Simulation summary

crystal	symmetry	functional	result
AsTe₂	P-3m1	AM05	volume of the unit cell (Z = 1) 81.16 Å³
ordered ZrBr₁.₅Cl₁.₅	P-62m	rev-vdW-DF2	volume of the unit cell (8 atoms) 230.7 Å³
CsNi3Ag5	P3	r²SCAN	volume of the unit cell (36 atoms) 866.5 Å³; volume per atom 24.07 Å³
Mo₂N₃Ti	P-6m2	PET-OMat-S (machine-learned potential)	volume of the unit cell 119.8 Å³; number of formula units Z 2
Mo₁₇O₄₇	P2/m	MACE-MPA-0 (machine-learned potential)	volume of the unit cell (64 atoms) 912.0 Å³
Cu2O	Pn-3m	r²SCAN0	volume of the unit cell 76.78 Å³; number of atoms in the cell 6
Nb₃Ta	Fm-3m	PET-OMat-S (machine-learned potential)	volume of the unit cell 292.6 Å³; number of formula units Z 4
MoP₂Re₃	Pmn2₁	r²SCAN	volume of the unit cell 165.6 Å³; number of atoms in the cell 12
Hf₆InN	R-3	PBEsol	volume of the unit cell (hexagonal axes, Z = 3) 459.5 Å³
F₆Fe₂Na	C2	r²SCAN+U	volume of the unit cell (Z = 8) 918.0 Å³
Al₂O₆SnSr	I-42m	PBEsol	volume of the unit cell (20 atoms) 206.1 Å³
Br₄O₃Os₂	Pmmm	vdW-DF-cx	volume of the unit cell 185.0 Å³; number of atoms in the cell 9
CuLi₂O₃	C2/m	r²SCAN+U+rVV10	volume of the unit cell 197.0 Å³; number of formula units Z 4; volume per atom 8.210 Å³
C₃Si	P-4m2	PBEsol	volume of the unit cell (Z = 1) 31.79 Å³
KS8	I-4m2	r²SCAN	volume of the unit cell 532.1 Å³; number of atoms in the cell 18
(C3NSCl3)2(Cl2)	P-1	r²SCAN+D4	volume of the unit cell 379.1 Å³; number of atoms in the cell 18
Ca₄GeSe₄Te	I4/m	r²SCAN	volume of the unit cell 535.0 Å³; number of formula units Z 2
La₆P₂S₃Te	C2/m	r²SCAN+rVV10	volume of the unit cell 657.6 Å³; number of formula units Z 2; volume per atom 27.40 Å³
Cu₃GaO₆Sc₂	C2/m	PBEsol	volume of the unit cell 289.8 Å³; number of atoms in the cell 24
rock-salt PbSe	Fm-3m	r²SCAN+rVV10	volume of the unit cell 231.5 Å³; number of formula units Z 4; volume per atom 28.94 Å³
FePd₄	R-3m	MACE-MPA-0 (machine-learned potential)	volume of the unit cell (hexagonal axes) 224.2 Å³; number of formula units Z 3
Cu₂MgO₂Se₂Sr₂	I4/mmm	MACE-MPA-0 (machine-learned potential)	volume of the unit cell (18 atoms) 308.1 Å³
BiSSc₂	C2/m	r²SCAN	volume of the unit cell 175.5 Å³; number of atoms in the cell 8
Au₂KRbTe₂	P-3m1	r²SCAN+rVV10	volume of the unit cell 189.2 Å³; number of formula units Z 1